formula	symmetry	functional	result
ZrSn3O8	Pmmm	DFT-r2SCAN	cell volume (Z = 1) 147.7 Å³
Mg2CdZnO4	R-3m	DFT (LDA)	cell volume (hexagonal axes) 240.2 Å³; number of formula units Z 3
Rb2NdP5O15	Cc	DFT-r2SCAN	cell volume (Z = 4) 1337 Å³; volume per atom 14.53 Å³
ordered Ga0.5Al0.5As0.5Sb0.5	P3m1	rSCAN	cell volume 103.4 Å³; number of atoms in the cell 4
CeAgI6	P-1	r2SCAN+rVV10	cell volume 323.7 Å³; number of atoms in the cell 8
La2SiN3	Cmce	DFT-r2SCAN	cell volume 718.1 Å³; number of formula units Z 8
lead	Fm-3m	RPBE	cell volume (4 atoms) 135.1 Å³
Ga3Te2Se	C2/m	DFT-r2SCAN	cell volume 736.3 Å³; number of formula units Z 4
antifluorite potassium selenide	-	DFT-PBE	cell volume (12 atoms) 465.8 Å³; volume per atom 38.82 Å³
Ti3NbMn	C2/m	DFT-r2SCAN	cell volume 326.2 Å³; number of formula units Z 4
zinc metagermanate	C2/m	DFT-PBE	cell volume (20 atoms) 219.1 Å³; volume per atom 10.95 Å³
Y4SbSe3	I4/mmm	r2SCAN+rVV10	cell volume 403.2 Å³; number of formula units Z 2; volume per atom 25.20 Å³
bromine pentafluoride	Cmc21	r2SCAN+rVV10	cell volume (24 atoms) 342.7 Å³; volume per atom 14.28 Å³
Nb2CSTe	P3m1	rVV10	cell volume (5 atoms) 91.09 Å³; volume per atom 18.22 Å³
Zn3SnS2Se2	Cmmm	r2SCAN+SOC	cell volume (16 atoms) 311.2 Å³; volume per atom 19.45 Å³
CuAu-ordered AlGaAs2	P-4m2	MACE-MPA-0 (machine-learned potential)	cell volume 94.22 Å³; number of atoms in the cell 4; volume per atom 23.56 Å³